DFT (r2SCAN) run on FeCo5Ge3 (P6_3/mcm, hexagonal) finished: shear modulus = 57.9 GPa, Young's modulus = 157 GPa, Poisson ratio = 0.36, density = 9.01 g/cm³, hydrostatic bulk modulus = 188 GPa, universal anisotropy index = 1.3